formula & space group & theory & remark & result \\
\hline
AgCo$_4$MnTe$_5$Se$_3$ & No. 8 & MACE-MPA-0 (machine-learned potential) & - & G$_H$ 26.24 GPa; modulus of elasticity (Hill average) 69.99 GPa; ω$_{max}$(Γ) of the simulation cell 259.6 cm-1; mixing energy relative to AgCo$_4$MnSe$_8$ and AgCo$_4$MnTe$_8$ in the F-43m structure -6.186 meV atom⁻¹; Hill-averaged Poisson ratio 0.334; longitudinal acoustic velocity (polycrystalline average) 3.862 km s⁻¹ \\
FeAg$_2$CuO$_4$ & No. 10 & PET-OMat-S (machine-learned potential) & doubtful: it relaxed to a cell whose proportions differ from the given one's by over 8% & G$_H$ 35.39 GPa; modulus of elasticity (Hill average) 96.78 GPa; Hill-averaged Poisson ratio 0.367; longitudinal acoustic velocity (polycrystalline average) 5.045 km s⁻¹; v$_t$ (polycrystal) 2.309 km s⁻¹; Debye temperature from elastic constants 334.0 K \\
AgGaTe$_2$ (silver gallium telluride) & No. 115 & PBEsol & - & G$_H$ 15.97 GPa; modulus of elasticity (Hill average) 43.21 GPa; second-order elastic constant C$_{11}$ 69.40 GPa; second-order elastic constant C$_{12}$ 33.12 GPa; second-order elastic constant C$_{13}$ 42.53 GPa; second-order elastic constant C$_{33}$ 65.55 GPa \\
Ca$_2$Rh & No. 225 & PET-OMAD-S (machine-learned potential) & - & G$_H$ 16.19 GPa; modulus of elasticity (Hill average) 43.38 GPa; second-order elastic constant C$_{11}$ 94.73 GPa; second-order elastic constant C$_{12}$ 20.35 GPa; second-order elastic constant C$_{44}$ 8.56 GPa; Hill-averaged Poisson ratio 0.340 \\
YScPt$_2$ & No. 123 & PET-OMAD-S (machine-learned potential) & - & G$_H$ 40.05 GPa; modulus of elasticity (Hill average) 108.4 GPa; second-order elastic constant C$_{11}$ 160.6 GPa; second-order elastic constant C$_{12}$ 99.34 GPa; second-order elastic constant C$_{13}$ 102.8 GPa; second-order elastic constant C$_{33}$ 181.6 GPa \\
YCoGa & P-62m & SevenNet-0 (machine-learned potential) & - & G$_H$ 21.79 GPa; modulus of elasticity (Hill average) 60.82 GPa; second-order elastic constant C$_{11}$ 122.6 GPa; second-order elastic constant C$_{12}$ 74.26 GPa; second-order elastic constant C$_{13}$ 92.93 GPa; second-order elastic constant C$_{33}$ 110.9 GPa \\
BaSr$_2$Y & No. 123 & MACE-MPA-0 (machine-learned potential) & - & G$_H$ 6.84 GPa; modulus of elasticity (Hill average) 18.05 GPa; second-order elastic constant C$_{11}$ 27.25 GPa; second-order elastic constant C$_{12}$ 8.82 GPa; second-order elastic constant C$_{13}$ 15.65 GPa; second-order elastic constant C$_{33}$ 17.33 GPa \\
Zr$_2$Ti$_2$Au & No. 65 & PET-OMat-S (machine-learned potential) & - & G$_H$ 38.57 GPa; modulus of elasticity (Hill average) 102.8 GPa; Hill-averaged Poisson ratio 0.333; longitudinal acoustic velocity (polycrystalline average) 4.376 km s⁻¹; v$_t$ (polycrystal) 2.191 km s⁻¹; Debye temperature from elastic constants 271.2 K \\